Computed values

HSE06 predicts that V4NiGaC2 [P-6m2] has a volume per atom of 11 Å^3/atom.